Simulation summary

ordered Hf0.5Ti0.5As [P-3m1, No. 164] by DFT-r2SCAN -> Pugh's ductility index (B/G) 1.69, speed of longitudinal sound waves 5.23 km/s, transverse speed of sound 3.01 km/s, average elastic wave velocity vm 3.34 km/s, Debye temperature TD 376 K, κ_min 0.89 W m⁻¹ K⁻¹
Zr3N2 [Immm, No. 71] by DFT-r2SCAN (remark: metallic, and in good metals electrons carry most of the heat) -> Pugh's ductility index (B/G) 1.71, speed of longitudinal sound waves 7.08 km/s, transverse speed of sound 4.06 km/s, average elastic wave velocity vm 4.51 km/s, Debye temperature TD 549 K, κ_min 1.4 W m⁻¹ K⁻¹